- monoclinic RbTaO3 [C2/m]: r²SCAN ΔE(VB1–VB2) 0.10 eV